Simulation summary

Compound  Symmetry  System  Method  Result
CaGe$_4$O$_9$  C2  +0.5% (010) biaxial strain  rigid-ion Morse (force field)  E(ε) − E(0) 0.444 meV atom⁻¹; mean in-plane stress (negative in compression) 1.143 GPa
LiSr$_2$AuO$_4$  P4/mmm  -2% (001) biaxial strain  SevenNet-0 (machine-learned potential)  E(ε) − E(0) 9.534 meV atom⁻¹; mean in-plane stress (negative in compression) -5.524 GPa
TaNbSi3C5  P3m1  +2% uniaxial strain along [1-100], other dimensions held  SevenNet-0 (machine-learned potential)  E(ε) − E(0) 4.474 meV atom⁻¹; longitudinal stress in uniaxial tension (+) or compression (−) 6.044 GPa
α-germanium(II) telluride  R3m  applied [11$\bar{2}$0]–[1$\bar{1}$00] shear of +3.6%  PBEsol  E(ε) − E(0) 4.532 meV atom⁻¹; τ 1.533 GPa